First-principles data

Bi2ZnTiO6 [Cm], p-type carriers | HSE06+SOC | thermopower at 900 K for a doping level of 1e+18 cm⁻³ 651 uV/K | thermopower at 900 K for a doping level of 1e+19 cm⁻³ 453 uV/K | thermopower at 900 K for a doping level of 1e+20 cm⁻³ 255 uV/K | thermopower at 900 K for a doping level of 1e+21 cm⁻³ 80 uV/K
Hg2As3Br [C2/c], mobile electrons | r2SCAN+SOC | thermopower at 900 K for a doping level of 1e+18 cm⁻³ -621 uV/K | thermopower at 900 K for a doping level of 1e+19 cm⁻³ -432 uV/K | thermopower at 900 K for a doping level of 1e+20 cm⁻³ -241 uV/K | thermopower at 900 K for a doping level of 1e+21 cm⁻³ -84 uV/K
Ag2AlBO4 [I-4], p-type carriers | r2SCAN+SOC (remark: The undoped crystal's own electrons and holes change the coefficient by 10 μV/K or more up to 10¹⁸ per cm³ at 900 K, and the second set's often at heavier doping and lower temperature too. Those values hang on the gap, and on giving electrons and holes the same relaxation time. r2SCAN usually makes a gap too narrow. HSE06 gives these bands a gap of 2.44 eV; The holes are so heavy that they may hop rather than move in bands, which the calculation assumes) | thermopower at 900 K for a doping level of 1e+18 cm⁻³ 433 uV/K | thermopower at 900 K for a doping level of 1e+19 cm⁻³ 683 uV/K | thermopower at 900 K for a doping level of 1e+20 cm⁻³ 491 uV/K | thermopower at 900 K for a doping level of 1e+21 cm⁻³ 292 uV/K
CsAs3O8 [C2/c], electrons | HSE06+SOC | thermopower at 900 K for a doping level of 1e+18 cm⁻³ -546 uV/K | thermopower at 900 K for a doping level of 1e+19 cm⁻³ -349 uV/K | thermopower at 900 K for a doping level of 1e+20 cm⁻³ -166 uV/K
CdI2-type PtO2, mobile electrons | HSE06+SOC | thermopower at 900 K for a doping level of 1e+18 cm⁻³ -805 uV/K | thermopower at 900 K for a doping level of 1e+19 cm⁻³ -607 uV/K | thermopower at 900 K for a doping level of 1e+20 cm⁻³ -410 uV/K | thermopower at 900 K for a doping level of 1e+21 cm⁻³ -221 uV/K
α-alane (AlH3), p-type carriers | r2SCAN+SOC | thermopower at 900 K for a doping level of 1e+18 cm⁻³ 894 uV/K | thermopower at 900 K for a doping level of 1e+19 cm⁻³ 696 uV/K | thermopower at 900 K for a doping level of 1e+20 cm⁻³ 497 uV/K | thermopower at 900 K for a doping level of 1e+21 cm⁻³ 297 uV/K
Sb2Se2S [R3m], electrons | HSE06+SOC | thermopower at 900 K for a doping level of 1e+18 cm⁻³ -161 uV/K | thermopower at 900 K for a doping level of 1e+19 cm⁻³ -294 uV/K | thermopower at 900 K for a doping level of 1e+20 cm⁻³ -154 uV/K
TlBa2SbO6 [Fm-3m], p-type carriers | HSE06+SOC | thermopower at 900 K for a doping level of 1e+18 cm⁻³ 668 uV/K | thermopower at 900 K for a doping level of 1e+19 cm⁻³ 651 uV/K | thermopower at 900 K for a doping level of 1e+20 cm⁻³ 455 uV/K | thermopower at 900 K for a doping level of 1e+21 cm⁻³ 261 uV/K
AgRh(SO4)2 [C2/m], holes | HSE06+SOC | thermopower at 900 K for a doping level of 1e+18 cm⁻³ 786 uV/K | thermopower at 900 K for a doping level of 1e+19 cm⁻³ 588 uV/K | thermopower at 900 K for a doping level of 1e+20 cm⁻³ 390 uV/K | thermopower at 900 K for a doping level of 1e+21 cm⁻³ 192 uV/K
SnGeO4 [Cmmm], holes | HSE06+SOC | thermopower at 900 K for a doping level of 1e+18 cm⁻³ 695 uV/K | thermopower at 900 K for a doping level of 1e+19 cm⁻³ 497 uV/K | thermopower at 900 K for a doping level of 1e+20 cm⁻³ 302 uV/K | thermopower at 900 K for a doping level of 1e+21 cm⁻³ 139 uV/K
ZrRhBi [F-43m], electrons | r2SCAN+SOC (remark: The undoped crystal's own electrons and holes change the coefficient by 10 μV/K or more up to 10¹⁸ per cm³ at 900 K, and the second set's often at heavier doping and lower temperature too. Those values hang on the gap, and on giving electrons and holes the same relaxation time. HSE06 gives these bands a gap of 1.25 eV) | thermopower at 900 K for a doping level of 1e+18 cm⁻³ -447 uV/K | thermopower at 900 K for a doping level of 1e+19 cm⁻³ -600 uV/K | thermopower at 900 K for a doping level of 1e+20 cm⁻³ -408 uV/K | thermopower at 900 K for a doping level of 1e+21 cm⁻³ -213 uV/K
LaCuZnP2 [P3m1], holes | r2SCAN+SOC (remark: The undoped crystal's own electrons and holes change the coefficient by 10 μV/K or more up to 10¹⁸ per cm³ at 300 K, up to 10¹⁹ at 600 K and up to 10²⁰ at 900 K, and the second set's often at heavier doping and lower temperature too. Those values, of which some even have their sign reversed, hang on the gap, and on giving electrons and holes the same relaxation time. r2SCAN usually makes a gap too narrow. HSE06 gives these bands a gap of 0.48 eV) | thermopower at 900 K for a doping level of 1e+18 cm⁻³ -28 uV/K | thermopower at 900 K for a doping level of 1e+19 cm⁻³ 21 uV/K | thermopower at 900 K for a doping level of 1e+20 cm⁻³ 203 uV/K | thermopower at 900 K for a doping level of 1e+21 cm⁻³ 114 uV/K
zircon-type HoVO4, p-type carriers | r2SCAN+SOC | thermopower at 900 K for a doping level of 1e+18 cm⁻³ 875 uV/K | thermopower at 900 K for a doping level of 1e+19 cm⁻³ 677 uV/K | thermopower at 900 K for a doping level of 1e+20 cm⁻³ 479 uV/K | thermopower at 900 K for a doping level of 1e+21 cm⁻³ 284 uV/K
Ca4PdO6 [R-3c], p-type carriers | r2SCAN+SOC | thermopower at 900 K for a doping level of 1e+18 cm⁻³ 853 uV/K | thermopower at 900 K for a doping level of 1e+19 cm⁻³ 654 uV/K | thermopower at 900 K for a doping level of 1e+20 cm⁻³ 456 uV/K | thermopower at 900 K for a doping level of 1e+21 cm⁻³ 258 uV/K
Sr2Sb2O2Se3 [C2/m], electrons | r2SCAN+SOC (remark: The undoped crystal's own electrons and holes change the coefficient by 10 μV/K or more up to 10¹⁸ per cm³ at 900 K, and the second set's often at heavier doping and lower temperature too. Those values hang on the gap, and on giving electrons and holes the same relaxation time. r2SCAN usually makes a gap too narrow. HSE06 gives these bands a gap of 1.12 eV) | thermopower at 900 K for a doping level of 1e+18 cm⁻³ -517 uV/K | thermopower at 900 K for a doping level of 1e+19 cm⁻³ -462 uV/K | thermopower at 900 K for a doping level of 1e+20 cm⁻³ -272 uV/K | thermopower at 900 K for a doping level of 1e+21 cm⁻³ -112 uV/K
GaP, mobile electrons | r2SCAN+SOC | thermopower at 900 K for a doping level of 1e+18 cm⁻³ -694 uV/K | thermopower at 900 K for a doping level of 1e+19 cm⁻³ -496 uV/K | thermopower at 900 K for a doping level of 1e+20 cm⁻³ -304 uV/K | thermopower at 900 K for a doping level of 1e+21 cm⁻³ -147 uV/K